At the LDA level, rhombohedral CdPbSe2 [R-3m] shows a conventional cell volume (hexagonal axes) of 297.3 Å³ and a number of formula units Z of 3. According to r²SCAN, CaFeAl4 [Pmma] has a conventional cell volume of 213.5 Å³ and a number of atoms in the cell of 12.